DFT results

## BiHf4Zr3O16 [P1, no. 1], start: r²SCAN
GW (G0W0@r²SCAN) results
computed band gap Eg: 2.17 eV

## Mg3CdS4 [P-43m], -1.5% uniaxial strain along [001]
HSEsol results
computed band gap Eg: 3.70 eV